DFT results

[r²SCAN+rVV10] P₂Tm₃ in P3̄m1, trigonal: unit cell volume (Z = 1) = 120.2 Å³, volume per atom = 24.04 Å³
[r²SCANh] Sr3Ga2As4 in C2/c: unit cell volume (Z = 4) = 971.3 Å³, volume per atom = 26.98 Å³
[r²SCAN0] Cd₆SeTe₅ in P3m1, trigonal: unit cell volume = 404.6 Å³, number of atoms in the cell = 12, volume per atom = 33.72 Å³
[r2SCAN meta-GGA] Ag₃CuPd₆Sr₂ in P6̄m2, hexagonal: cell volume = 230.1 Å³, number of formula units Z = 1
[DFT-LDA] Ni₄ZnZr in F4̄3m, cubic: volume of the conventional unit cell (Z = 4) = 288.9 Å³
[optB88-vdW] Al₃Au₅PdZr₃ in Imm2, orthorhombic: unit cell volume = 435.2 Å³, number of atoms in the cell = 24, volume per atom = 18.13 Å³
[AM05] O₈PbZr₃ in I4̄2m, tetragonal: cell volume V = 278.8 Å³, number of formula units Z = 2, volume per atom = 11.61 Å³
[r²SCAN+U] NaGaCr2O4 in R3m: unit cell volume (hexagonal axes) = 2657 Å³, number of formula units Z = 30
[r2SCAN meta-GGA] lithium hydroxide (LiOH) in I4̄2d, tetragonal: volume of the conventional unit cell = 355.2 Å³, number of formula units Z = 16, volume per atom = 7.400 Å³
[PBE+D3(BJ)] Br₂P₂PtZr in Pm, monoclinic: cell volume = 130.7 Å³, number of atoms in the cell = 6
[LAK] BCHf₂ in P4/nmm, tetragonal: conventional cell volume = 107.5 Å³, number of atoms in the cell = 8, volume per atom = 13.44 Å³
[SevenNet-0 (machine-learned potential)] L10 FeNi: conventional cell volume (Z = 1) = 22.60 Å³, volume per atom = 11.30 Å³
[r2SCAN meta-GGA] Ag₂CLa₆N in P2₁/c, monoclinic: conventional cell volume = 535.6 Å³, number of formula units Z = 2
[DFT (PBE)] NbO₁₀Ta₃ in Pm, monoclinic: cell volume = 198.7 Å³, number of formula units Z = 1, volume per atom = 14.19 Å³
[r2SCAN meta-GGA] Ag₂BaMnO₄ in I222, orthorhombic: unit cell volume = 241.7 Å³, number of atoms in the cell = 16, volume per atom = 15.10 Å³
[vdW-DF2] As₄Ir₄Se₃Te in R3, rhombohedral: unit-cell volume (hexagonal axes) = 752.1 Å³, number of formula units Z = 3